Computed values

Mg3V2O8 (R-3m), P substituting for O (3-fold site), 1 in 32 | DFT-r2SCAN | substitutional energy 6.6 eV